Simulation summary

C₃Se₈ [P-1, #2] (at 1 GPa) was studied in r2SCAN+D3(BJ), where its computed Eg equals 1.1 eV.